crystal & space group & case & theory & result \\
\hline
ScAl3N4 & P3m1 & - & PBE0 & calculated direct gap Eg,dir 5.089 eV \\
TlLaO2 & R3m, rhombohedral & - & r2SCAN & theoretical density 7.94 g/cm3; formation energy ΔEcp relative to the most competing phases 111 meV per atom; crystal binding energy relative to isolated atoms 5.36 eV/atom \\
C15 CaPt2 & - & - & isotropic Eliashberg theory in r²SCAN & isotropic Eliashberg Tc 0.8 K \\
NbMo3N4 & C2/m, monoclinic & - & PET-OMAD-S (machine-learned potential) & G_Hill 205.3 GPa; Young's modulus (Voigt–Reuss–Hill average) 509.3 GPa \\
RbBeTiF7 & P3, trigonal & - & r²SCAN+U & magnetic moment 0.00 Bohr magnetons per atom \\
NaMgSeCl & Pmc21 & - & r2SCAN & theoretical density 2.43 g/cm3; formation energy ΔEcp relative to the most competing phases 73 meV per atom; crystal binding energy relative to isolated atoms 3.37 eV/atom \\
KSrMo2O6 & I-4m2, tetragonal & - & r²SCAN+U & maximum on-site magnetic moment 0.99 μB; Js 0.00 T; FM stabilisation energy against the most favourable competing order -57.7 meV per magnetic atom \\
Cs2SnAs2 & Ibam, orthorhombic & - & HSE06 & calculated lowest direct bandgap 2.01 eV \\
2H-SiC & P63mc & +1.2% uniaxial strain along [0001] & LDA & elastic strain energy 2.537 meV per atom; stress along the uniaxial loading direction (positive for tension) 6.677 GPa \\
KSr2GdTe4 & I4/mmm, tetragonal & U: 5, valence: 3 & r²SCAN+U, with Gd³⁺ and U = 5 eV & r2SCAN+U energy of the highest occupied 4f state -8.4 eV; energy position of the first unoccupied 4f state from r²SCAN+U 3.6 eV \\
alpha-LiAlO2 & R-3m & - & r2SCAN & optical dielectric constant 2.91; lowest optical phonon frequency at Γ 254 1/cm; ω_max(Γ) with LO–TO splitting 854 1/cm \\
Ti5In & Cmmm, orthorhombic & - & r2SCAN & theoretical density 5.44 g/cm3; density of states at the Fermi level 0.70 per eV per atom \\